Calculated properties

Ca₂SrBaSe₈ in P422 | PBEsol | unit cell volume (12 atoms) 312.2 Å³
AlZr₂ in I4/mmm | r2SCAN | unit cell volume 124.4 Å³ | number of atoms in the cell 6
FeTh₂N₃ in Immm | r2SCAN | unit cell volume 168.7 Å³ | number of formula units Z 2 | volume per atom 14.06 Å³
MgZnSnO4 in P4122 | HSE06 | unit cell volume 321.2 Å³ | number of formula units Z 4